First-principles data

BaNiAl9 in P63/mmc; r²SCAN; CIELAB lightness L*: 86; CIELAB red-green coordinate a*: -1; CIELAB b*: -2; C*_ab: 2
monoclinic SrAgScTe₃ in P2₁/m, hole carriers; r2SCAN+SOC (remark: The undoped crystal's own electrons and holes change the coefficient by 10 μV/K or more up to 10¹⁸ per cm³ at 600 K and up to 10¹⁹ at 900 K, and the second set's often at heavier doping and lower temperature too. Those values hang on the gap, and on giving electrons and holes the same relaxation time. r2SCAN usually makes a gap too narrow. HSE06 gives these bands a gap of 0.81 eV); maximum PF/τ at room temperature with a Seebeck coefficient of at least 100 μV/K in magnitude: 3.3 ×10¹⁰ W/(m K² s)
triclinic KAg₂CeCl₈ in P1̄; r2SCAN+rVV10 shifted to the HSE06 gap; ion-clamped dielectric constant: 18.0; refractive index at a wavelength of 589 nm: 1.67; long-wavelength birefringence: 4.671; birefringence at a wavelength of 589 nm: 1.568; direct optical absorption onset E_onset at 1 μm⁻¹: 0.48 eV
BaCa7Mg5 in Imm2; r²SCAN; formation energy per atom: -0.03 eV/atom
tetragonal NbMo₃ in P4/mmm; GGA-PBEsol; bulk modulus K: 257 GPa
La2Cu2Al in P4/mbm; r²SCAN; average Bader charge of La: 1.28 e; average Bader charge of Cu: -0.97 e; average Bader charge of Al: -0.62 e
orthorhombic BeSiAs₂ in Pna2₁; r2SCAN+rVV10; formation energy per atom: -0.28 eV/atom
F4̄3m LuNiSb(110)/F4̄3m HfPdSn(110) heterointerface; r2SCAN+rVV10 with HSE06 band edges; VBO (LuNiSb relative to HfPdSn): 0.17 eV; CBO (LuNiSb relative to HfPdSn): -0.07 eV
tetragonal Ni₁₂InSb₃ in P4/mmm; r²SCAN; formation energy per atom: -0.10 eV/atom
tetragonal Ca₄NTe₂ in I4/mmm; r2SCAN+rVV10; principal component of the electric field gradient at the nitrogen site: 1.00 ×10²¹ V/m²; EFG asymmetry parameter η at the N site: 0.00; N quadrupolar coupling constant C_Q (absolute value): 0.493 MHz; position of the highest-frequency peak in the nitrogen NQR spectrum: 0.370 MHz; principal component of the electric field gradient at the tellurium site: -5.05 ×10²¹ V/m²; EFG asymmetry parameter η at the Te site: 0.00
monoclinic NiRhCu₂ in C2/m; r²SCAN; principal component of the electric field gradient at the nickel site: -3.86 ×10²¹ V/m²; EFG asymmetry parameter η at the Ni site: 0.13; Ni quadrupolar coupling constant C_Q (absolute value): 15.1 MHz; position of the highest-frequency peak in the nickel NQR spectrum: 7.58 MHz; principal component of the electric field gradient at the rhodium site: 4.51 ×10²¹ V/m²; EFG asymmetry parameter η at the Rh site: 0.59
hexagonal Mg₂Be₃(PO₄)₃(OH)·6H₂O in P6₃; r2SCAN+U, scaled to measurement; Mn²⁺ emission energy (r2SCAN+U): 1.94 eV